Computed values

compound  symmetry  case  theory  remark  result
monoclinic Sr$_{5}$Ga$_{6}$O$_{14}$  P2$_{1}$/c, no. 14  V$_{O}$ defect, atomic position 4e: 0.1, 0.18, 0.84  DD-RSH-CAM  further charges may be stable  (2+/0) thermodynamic transition level above the valence band edge 4.20 eV; (2+/0) thermodynamic transition level below the conduction band edge 2.43 eV
α-quartz GeO2  P3121  vacancy of O next to interstitial H  r2SCAN  -  (+/-) thermodynamic transition level above the valence band edge 3.70 eV
IrV3O9  C2/c  V on Ir's site  HSE06  further charges may be stable  (+/0) thermodynamic transition level above the valence band edge 0.44 eV; (+/0) thermodynamic transition level below the conduction band edge 1.23 eV
1T-ZrS2  P-3m1  Ta on Zr's site  r2SCAN+rVV10 with HSE06 band edges  -  (+/0) thermodynamic transition level above the valence band edge 1.38 eV; (+/0) thermodynamic transition level below the conduction band edge 0.30 eV
orthorhombic MgSeO$_{3}$  Pnma, no. 62  C$_{O}$ defect, 8d site (0.18, 0.08, 0.36)  r2SCAN with HSE06 band edges  -  (4+/2+) thermodynamic transition level above the valence band edge 1.52 eV; (4+/2+) thermodynamic transition level below the conduction band edge 4.09 eV; (2+/+) thermodynamic transition level above the valence band edge 1.84 eV; (2+/+) thermodynamic transition level below the conduction band edge 3.77 eV; (-/2-) thermodynamic transition level above the valence band edge 2.89 eV; (-/2-) thermodynamic transition level below the conduction band edge 2.73 eV
wurtzite GaN  P6$_{3}$mc, no. 186  (Mg$_{Ga}$ + Sc$_{Ga}$) complex  HSE06  -  (0/-) thermodynamic transition level above the valence band edge 0.13 eV; (0/-) thermodynamic transition level below the conduction band edge 3.06 eV
orthorhombic MgSiN$_{2}$  Pna2$_{1}$, no. 33  Si$_{i}$ defect  r2SCAN with HSE06 band edges  -  (2+/+) thermodynamic transition level above the valence band edge 3.25 eV; (2+/+) thermodynamic transition level below the conduction band edge 2.28 eV; (+/0) thermodynamic transition level above the valence band edge 3.41 eV; (+/0) thermodynamic transition level below the conduction band edge 2.12 eV
tetragonal Ag$_{2}$ZnSiTe$_{4}$  I$\bar{4}$, no. 82  N$_{Te}$ defect  DD-RSH-CAM  -  (0/-) thermodynamic transition level above the valence band edge 0.04 eV; (0/-) thermodynamic transition level below the conduction band edge 1.77 eV
beta-V$_{2}$O$_{5}$  -  S$_{O}$ defect, atomic position 2e: 0.68, 0.25, 0.0  DD-RSH-CAM  further charges may be stable  (4+/+) thermodynamic transition level above the valence band edge 2.29 eV; (4+/+) thermodynamic transition level below the conduction band edge 1.51 eV
monoclinic HfO2  P21/c  N on O's site next to Y on Hf's site  PBE0  -  (4+/3+) thermodynamic transition level above the valence band edge 1.08 eV
Ti3O3N2  Cmcm  O vacancy, site 8f at 0 0.04 0.12  r2SCAN with HSE06 band edges  further charges may be stable  (2+/+) thermodynamic transition level above the valence band edge 2.69 eV; (2+/+) thermodynamic transition level below the conduction band edge 0.04 eV; (+/0) thermodynamic transition level above the valence band edge 2.72 eV; (+/0) thermodynamic transition level below the conduction band edge 0.01 eV
orthorhombic ordered Mg$_{0.5}$Zn$_{0.5}$Se  Pna2$_{1}$, no. 33  V$_{Se}$ defect, site 4a: 0.09 0.13 0.38  HSE06  -  (2+/0) thermodynamic transition level above the valence band edge 1.75 eV; (2+/0) thermodynamic transition level below the conduction band edge 1.38 eV; (0/-) thermodynamic transition level above the valence band edge 3.09 eV; (0/-) thermodynamic transition level below the conduction band edge 0.04 eV; (-/2-) thermodynamic transition level above the valence band edge 3.12 eV; (-/2-) thermodynamic transition level below the conduction band edge 0.00 eV
hafnon (HfSiO$_{4}$)  -  (F$_{O}$ + La$_{Hf}$) complex  HSE06  the host may rearrange around F_O–La_Hf(-2)  (0/2-) thermodynamic transition level above the valence band edge 5.82 eV; (0/2-) thermodynamic transition level below the conduction band edge 1.42 eV
orthorhombic CaHfS$_{3}$  Pnma, no. 62  La$_{Ca}$ defect  HSE06  -  (+/0) thermodynamic transition level above the valence band edge 2.34 eV; (+/0) thermodynamic transition level below the conduction band edge 0.00 eV
CaF2  Pnma  interstitial H  r2SCAN with HSE06 band edges  -  (+/-) thermodynamic transition level above the valence band edge 6.36 eV; (+/-) thermodynamic transition level below the conduction band edge 3.66 eV
monoclinic Sc$_{2}$(SeO$_{3}$)$_{2}$(SeO$_{4}$)  P2$_{1}$/c, no. 14  C$_{O}$ defect, atomic position 4e: 0.27, 0.72, 0.88  r2SCAN with HSE06 band edges  -  (-/2-) thermodynamic transition level above the valence band edge 3.88 eV; (-/2-) thermodynamic transition level below the conduction band edge 1.79 eV
Li6Ho(BO3)3  P21/c  interstitial H  r2SCAN with HSE06 band edges  4f levels left out  (+/-) thermodynamic transition level above the valence band edge 3.59 eV; (+/-) thermodynamic transition level below the conduction band edge 3.00 eV
monoclinic Ba$_{2}$Ti$_{4}$O$_{9}$F$_{2}$  C2/m, no. 12  Cr$_{Ti}$ defect, on the 4i (0.17, 0, 0.23) site  HSE06  -  (2+/+) thermodynamic transition level above the valence band edge 0.80 eV; (2+/+) thermodynamic transition level below the conduction band edge 3.31 eV; (+/0) thermodynamic transition level above the valence band edge 1.58 eV; (+/0) thermodynamic transition level below the conduction band edge 2.54 eV; (0/-) thermodynamic transition level above the valence band edge 1.96 eV; (0/-) thermodynamic transition level below the conduction band edge 2.15 eV
a-Si$_{0.4}$N$_{0.4}$O$_{0.2}$  -  Ni$_{Si}$ defect, site-to-site average  r2SCAN  the same calculation in HSE06 failed its lab check in oxides; a learned potential made the glass  (+/0) thermodynamic transition level above the valence band edge -0.14 eV; (0/-) thermodynamic transition level above the valence band edge 0.78 eV; (-/2-) thermodynamic transition level above the valence band edge 1.93 eV
chalcopyrite CuGaTe$_{2}$  -  Cu$_{i}$ defect  HSE06  -  (+/0) thermodynamic transition level above the valence band edge 1.39 eV; (+/0) thermodynamic transition level below the conduction band edge 0.00 eV
orthorhombic Tm$_{3}$B$_{5}$O$_{12}$  Pmna, no. 53  Cl$_{O}$ defect, Wyckoff site 4h, x = 0, y = 0.24, z = 0.93  HSE06  4f levels left out  (+/-) thermodynamic transition level above the valence band edge 5.92 eV; (+/-) thermodynamic transition level below the conduction band edge 1.25 eV
kesterite Cu$_{2}$ZnSnS$_{4}$  -  V$_{Sn}$ defect  r2SCAN with HSE06 band edges  -  (2+/+) thermodynamic transition level above the valence band edge 0.17 eV; (2+/+) thermodynamic transition level below the conduction band edge 1.14 eV
MgSe2O5  Pbcn  F on O's site, site 8d at 0.19 0.21 0.16  DD-RSH-CAM  -  (+/0) thermodynamic transition level above the valence band edge 2.99 eV; (+/0) thermodynamic transition level below the conduction band edge 2.83 eV; (0/-) thermodynamic transition level above the valence band edge 3.69 eV; (0/-) thermodynamic transition level below the conduction band edge 2.14 eV
tetragonal LaBiCu$_{2}$O$_{2}$Se$_{2}$  P4mm, no. 99  Zr$_{La}$ defect  r2SCAN with HSE06 band edges  further charges may be stable  (+/0) thermodynamic transition level above the valence band edge 1.01 eV; (+/0) thermodynamic transition level below the conduction band edge 0.00 eV